* ilmenite-type TiSnO3 (R-3): r2SCAN ion-clamped dielectric constant (r²SCAN) 5.72
* Cu3PSeS3 (Pc): r2SCAN ion-clamped dielectric constant (r²SCAN) 9.28
* O3-NaRhO2: r2SCAN ion-clamped dielectric constant (r²SCAN) 5.84
* PbBeSiO4 (Cm): r2SCAN ion-clamped dielectric constant (r²SCAN) 3.56
* lanthanum diarsenide (LaAs2) (Cc, No. 9): r2SCAN ion-clamped dielectric constant (r²SCAN) 16.40
* Ba2NI (R-3m): r2SCAN ion-clamped dielectric constant (r²SCAN) 5.44
* CaGa2SiO6 (C2, No. 5): r2SCAN ion-clamped dielectric constant (r²SCAN) 3.30
* Ca2InTa3O10 (P4/mmm, No. 123): r2SCAN ion-clamped dielectric constant (r²SCAN) 4.49
* Mg2TaN3 (C2/m, No. 12): r2SCAN ion-clamped dielectric constant (r²SCAN) 7.31
* RbPb(CO3)Cl (P-6m2, No. 187): r2SCAN ion-clamped dielectric constant (r²SCAN) 3.28
* LiAg3Ti2O6 (C2/m): r2SCAN ion-clamped dielectric constant (r²SCAN) 6.74
* KNbWO6 (Ima2): r2SCAN ion-clamped dielectric constant (r²SCAN) 4.28
* LBO (LiB3O5) (Pna21): r2SCAN ion-clamped dielectric constant (r²SCAN) 2.56
* zavaritskite (bismuth oxyfluoride): r2SCAN ion-clamped dielectric constant (r²SCAN) 4.52
* Na5Au(CO3)3 (P-1, No. 2): r2SCAN ion-clamped dielectric constant (r²SCAN) 2.73
* TlZnMoO4(OH) (Pnma, No. 62): r2SCAN ion-clamped dielectric constant (r²SCAN) 4.15
* sodium beryllium phosphate (NaBePO4) (I-4, No. 82): r2SCAN ion-clamped dielectric constant (r²SCAN) 2.36
* KAuTe2 (P4/mbm, No. 127): r2SCAN ion-clamped dielectric constant (r²SCAN) 8.95
* lithium metatitanate (Li2TiO3) (Cmc2_1, No. 36): r2SCAN ion-clamped dielectric constant (r²SCAN) 3.24
* Li2HfWO6 (R3): r2SCAN ion-clamped dielectric constant (r²SCAN) 4.72
* Cs2SnTeS2 (C2/m, No. 12): r2SCAN ion-clamped dielectric constant (r²SCAN) 3.75
* Li2InAlS4 (I-4, No. 82): r2SCAN ion-clamped dielectric constant (r²SCAN) 4.35
* rubidium hexafluorotantalate (RbTaF6) (R-3, No. 148): r2SCAN ion-clamped dielectric constant (r²SCAN) 2.12
* KI2O5F (P2_1, No. 4): r2SCAN ion-clamped dielectric constant (r²SCAN) 3.14
* AlAsO3 (Pnma): r2SCAN ion-clamped dielectric constant (r²SCAN) 4.62
* K2SrHfO4 (P2/c, No. 13): r2SCAN ion-clamped dielectric constant (r²SCAN) 3.28
* CuCdGaS3 (Cm, No. 8): r2SCAN ion-clamped dielectric constant (r²SCAN) 7.16
* Ba2AgReO6 (Fm-3m, No. 225): r2SCAN ion-clamped dielectric constant (r²SCAN) 5.10
* RbLiSe (P4/nmm, No. 129): r2SCAN ion-clamped dielectric constant (r²SCAN) 3.78
* CsPb2Ta3O10 (Amm2): r2SCAN ion-clamped dielectric constant (r²SCAN) 4.62
* thallium aluminum molybdate (TlAlMo2O8) (P-3m1, No. 164): r2SCAN ion-clamped dielectric constant (r²SCAN) 3.26
* LiGeSbTe3 (P3m1): r2SCAN ion-clamped dielectric constant (r²SCAN) 24.33